First-principles data

Ag3 Br2 Cl1 (P3m1, #156)
functional: r2SCAN+rVV10
unit cell volume (6 atoms): 170.5 Å³